1. zinc-blende BeSe (space group F-43m): r2SCAN meta-GGA volume of the unit cell 138.0 Å³, number of formula units Z 4
2. tetragonal Pd$_{3}$ScIn$_{2}$ (space group P4/mmm, no. 123): r2SCAN meta-GGA volume of the unit cell 106.0 Å³, number of formula units Z 1
3. rhombohedral HgCd$_{3}$S$_{4}$ (space group R$\bar{3}$m, no. 166): GGA-PBEsol volume of the unit cell (hexagonal axes) 478.7 Å³, number of atoms in the cell 24, volume per atom 19.95 Å³
4. TiMnGa2 (space group P4/mmm): MACE-MPA-0 (machine-learned potential) volume of the unit cell (Z = 1) 58.93 Å³
5. monoclinic Ge$_{5}$C$_{3}$ (space group Cm, no. 8): PET-OMat-S (machine-learned potential) volume of the unit cell (16 atoms) 237.3 Å³, volume per atom 14.83 Å³
6. orthorhombic Nb$_{4}$Ti$_{3}$BaO$_{17}$ (space group Cmcm, no. 63): r²SCANh volume of the unit cell (100 atoms) 1254 Å³
7. monoclinic silicon (space group C2/m, no. 12): HSE06 hybrid DFT volume of the unit cell 258.3 Å³, number of atoms in the cell 12, volume per atom 21.52 Å³
8. ZrNb3 (space group Immm): r2SCAN meta-GGA volume of the unit cell (8 atoms) 153.1 Å³
9. monoclinic RuLiF$_{4}$ (space group P2$_{1}$/c, no. 14): r2SCAN meta-GGA volume of the unit cell (Z = 2) 133.7 Å³
10. trigonal HgCdS$_{2}$ (space group P3m1, no. 156): Stillinger-Weber (force field) volume of the unit cell (8 atoms) 199.9 Å³
11. monoclinic V$_{2}$BaO$_{5}$ (space group C2/m, no. 12): r2SCAN meta-GGA volume of the unit cell (48 atoms) 581.3 Å³
12. In4PNSb2 (space group Amm2): SCAN+rVV10 volume of the unit cell 424.2 Å³, number of formula units Z 2
13. orthorhombic Rh$_{4}$Gd$_{3}$As$_{4}$ (space group Pmmm, no. 47): r2SCAN meta-GGA volume of the unit cell 208.1 Å³, number of atoms in the cell 11, volume per atom 18.92 Å³
14. monoclinic NbTa$_{2}$ZrSi$_{2}$ (space group Cm, no. 8): MACE-MPA-0 (machine-learned potential) volume of the unit cell 203.7 Å³, number of formula units Z 2
15. cubic InPt$_{4}$Ba (space group F$\bar{4}$3m, no. 216): HSE06 hybrid DFT volume of the unit cell (24 atoms) 469.8 Å³
16. tetragonal TaCu$_{2}$AgSe$_{4}$ (space group P$\bar{4}$2m, no. 111): r²SCAN+rVV10 volume of the unit cell 193.4 Å³, number of atoms in the cell 8, volume per atom 24.17 Å³
17. trigonal In$_{4}$P$_{2}$AsSb (space group P3m1, no. 156): DFT-LDA volume of the unit cell 223.0 Å³, number of formula units Z 1
18. tetragonal Be$_{3}$Zn$_{2}$Te$_{5}$ (space group I$\bar{4}$m2, no. 119): DFT-LDA volume of the unit cell (Z = 2) 475.2 Å³
19. hexagonal Fe$_{2}$AcH$_{6}$ (space group P6/mmm, no. 191): r2SCAN meta-GGA volume of the unit cell 84.51 Å³, number of atoms in the cell 9, volume per atom 9.390 Å³
20. tetragonal CuRuHfSi$_{2}$ (space group I$\bar{4}$m2, no. 119): HISS volume of the unit cell 143.4 Å³, number of atoms in the cell 10
21. tetragonal In$_{2}$SeS$_{2}$ (space group I4$_{1}$md, no. 109): HSEsol volume of the unit cell 607.0 Å³, number of formula units Z 4
22. W2InSi3 (space group P4mm): r2SCAN meta-GGA volume of the unit cell 90.44 Å³, number of atoms in the cell 6
23. Pt3Pd2Cu (space group P-3m1): EAM (force field) volume of the unit cell (6 atoms) 84.91 Å³
24. monoclinic Mg$_{3}$Te$_{2}$S (space group Cc, no. 9): r2SCAN meta-GGA volume of the unit cell (Z = 4) 710.1 Å³, volume per atom 29.59 Å³
25. tetragonal Ti$_{2}$Na$_{2}$As$_{2}$O (space group I4/mmm, no. 139): HSEsol volume of the unit cell 245.1 Å³, number of atoms in the cell 14, volume per atom 17.51 Å³
26. orthorhombic Tl$_{3}$Au$_{3}$Ba (space group Pmmn, no. 59): HISS volume of the unit cell 364.0 Å³, number of formula units Z 2
27. cubic GaSn$_{3}$ (space group Pm$\bar{3}$m, no. 221): r2SCAN meta-GGA volume of the unit cell 101.0 Å³, number of formula units Z 1
28. rhombohedral W$_{2}$NbS$_{5}$Cl (space group R3m, no. 160): HSE06+D3 volume of the unit cell (hexagonal axes) 464.9 Å³, number of atoms in the cell 27
29. hexagonal rubidium nickel tribromide (space group P6$_{3}$/mmc, no. 194): r²SCAN+rVV10 volume of the unit cell (Z = 2) 281.6 Å³
30. rhombohedral Cd$_{2}$Mg$_{2}$S$_{3}$Se (space group R3m, no. 160): PET-OMat-S (machine-learned potential) volume of the unit cell (hexagonal axes) 611.8 Å³, number of formula units Z 3
31. orthorhombic Ti$_{2}$GeSi$_{3}$ (space group Amm2, no. 38): GGA-PBE volume of the unit cell 178.3 Å³, number of formula units Z 2
32. cubic RuTaAs (space group F$\bar{4}$3m, no. 216): MS2 volume of the unit cell (12 atoms) 205.9 Å³